First-principles data

At the PBEsol+DMFT level, Co₂GaGe in Fm3̄m ((001)-plane biaxial strain: +3%) shows an electronic specific heat coefficient of 16.084 mJ/(mol K²).
At the PBEsol+DMFT level, B₆V₂W in P6/mmm shows an electronic specific heat coefficient of 10.206 mJ/(mol K²).